triclinic C20H30N8O8 [No. 2]
functional: r²SCAN+rVV10
H–N nearest-neighbor distance: 1.02 Å
C–H nearest-neighbor distance: 1.08 Å
C–O nearest-neighbor distance: 1.23 Å
O–N nearest-neighbor distance: 1.23 Å
C–N nearest-neighbor distance: 1.33 Å
minimum C–C interatomic distance: 1.38 Å